Computed values

DFT-r2SCAN predicts that Li5Au2Tl in I4/mmm has an electron occupation of the 5d subshell per gold atom of 9.8, a centroid of the occupied Au 5d PDOS (E_F = 0) of -4.48 eV, an electron occupation of the 6s subshell per thallium atom of 1.6, a centroid of the occupied Tl 6s PDOS (E_F = 0) of -6.57 eV, an electron occupation of the 6p subshell per thallium atom of 2.8 and a centroid of the occupied Tl 6p PDOS (E_F = 0) of -1.32 eV.

DFT-r2SCAN gives CdIn2SiO6 in R-3, No. 148 a V/N of 11.4 A^3/atom.

r2SCAN+rVV10 predicts that CaAgSb in P6_3/mmc, No. 194 has an ε_2^inter(3 eV) of 15 and an ε_2^inter(5 eV) of 6.2.

r2SCAN+rVV10 predicts that Sn3Bi in Immm, No. 71 has a real relative permittivity (n² − k²) at 633 nm of -33 and an imaginary permittivity ε″ at 633 nm of 19.

DFT-r2SCAN predicts that Mg4Au3 in R-3m has an abs. cross section per particle volume (small sphere in water, 400–700 nm) of 13 μm²/μm³ and an abs. cross section per particle volume (small sphere in water, 700–1350 nm) of 3.0 μm²/μm³.

r2SCAN with HSE06 band edges predicts that the C_Sb defect in SrMgSbF in P4/nmm, No. 129 has a number of unpaired electrons (q = 0) of 1 and a number of unpaired electrons (q = -1) of 0.00.

DFT-r2SCAN gives NbSiC2 in P6_3mc, No. 186 a mass per unit volume of 4.893 g/cm³, an average nearest-neighbor distance ⟨d_NN⟩ of 1.960 Å, an a-axis lattice constant of 3.200 Å, a lattice parameter c of 11.10 Å and an average distance from the Nb site to its 4 nearest neighbors of 2.082 Å.

DFT-r2SCAN gives the (311) surface of SrTi(PO4)2 in C2/c (ending in half a plane of O over half a plane of O and O) a γ_surf of 0.68 J m-2.

r2SCAN with HSE06 band edges predicts that the O_N defect in Sr5Ti2N6 in C2/c, No. 15 (site 8f at 0.06 0.48 0.38) (remark: further charges may be stable) has an emission bandwidth at 300 K for hole capture by a center of charge 0 of 0.45 eV.

SG4 predicts that PbTe2 in Pa-3, No. 205 has a G_Hill of 3.09 GPa, a Hill Young's modulus E_H of 8.99 GPa, a c11 of 40.57 GPa, a c12 of 29.38 GPa, a c44 of 2.03 GPa and an isotropic Poisson ratio (VRH) of 0.455.

When BeSiN2 (Pna21) is measured, a = 2.869, c = 4.668 Å (mean value; basic cell, superstructure ignored, on the paper's own axes). PBE0 predicts that orthorhombic BeSiN2 in Pna21 has an a-axis lattice constant of 4.962 Å, a lattice parameter b of 5.730 Å and a lattice parameter c of 4.660 Å.

DFT-HSE06 gives Nb2RuMo4 in R3m, No. 160 a DOS near E_F (about ±0.2 eV) of 0.471 states/eV per atom.

DFT-HSE06 predicts that BaDy2NiO5 in Immm (remark: 4f levels left out) has a calculated band gap of 3.63 eV.

DFT-r2SCAN predicts that the interface between HfNi2Si2 and 3C-SiC(001) has an interface energy of 2.18 J m-2.

DFT-HSE06 gives Ir2CuAl6 in P-3m1, No. 164 a DOS near E_F (about ±0.2 eV) of 0.376 states/eV per atom.

DFT-r2SCAN predicts that KCr5S8 in C2/m, No. 12 has a shear modulus G of 39.1 GPa, an elastic modulus of 96.7 GPa, a lateral contraction ratio ν of 0.24, a mass per unit volume of 3.55 g/cm³, a B of 59.4 GPa and a universal anisotropy index A^U of 0.46.

DFT-r2SCAN predicts that a (001) slab of Ti12Sn3O30(NO2) in C2, No. 5 has a γ_surf of 1.08 J m-2.

DFT-r2SCAN predicts that Mg6PdAu2 in P-3m1, No. 164 has an abs. cross section per particle volume (small sphere in water, 400–700 nm) of 14 μm²/μm³ and an abs. cross section per particle volume (small sphere in water, 700–1350 nm) of 3.8 μm²/μm³.

DFT-r2SCAN predicts that Cs2LaGdO4 in P-3m1, No. 164 has an E_form of -2.79 eV/atom.

r2SCAN+rVV10 gives MgPaI6 in C2/m, No. 12 an electron occupation of the 6d subshell per protactinium atom of 2.4, an electron occupation of the 5f subshell per protactinium atom of 1.9, a protactinium 5f band centre (filled states only, valence band top at zero) of -0.89 eV, an electron occupation of the 5p subshell per iodine atom of 5.3 and an iodine 5p band centre (filled states only, valence band top at zero) of -2.66 eV.

DFT-HSE06 gives C3H10Br3NSn in P21 a calculated band gap of 3.22 eV.

DFT-HSE06 predicts that a (100) slab of Co2Pt in C2/m, No. 12 (15.4 Å film) (remark: doubtful: it includes the strain energy of another functional's geometry) has a γ_surf of 1.43 J m-2.

r2SCAN+rVV10 gives P213 CoSi(100) on Fm-3m TiN(100) a work of interfacial separation of 2.64 J m-2, a d_min (film–substrate) of 1.98 Å and a contact potential of 1.81 eV.

Experimentally, Mo2B (I4/mcm) has a formation enthalpy of -25.5 kcal/mol, or -0.369 eV/atom (298 K). LAK gives Mo2B in P-31m, No. 162 (remark: doubtful: it includes the strain energy of another functional's geometry) an E_form of -0.13 eV/atom.